Computed values

[LDA] Br1 Cl3 Hg1 Na2 [#38] (remark: doubtful: it includes the strain energy of another functional's geometry): energy of mixing ΔE_mix (reference states: Na2HgBr4 and Na2HgCl4, both in space group Cmmm) = -9.195 meV per atom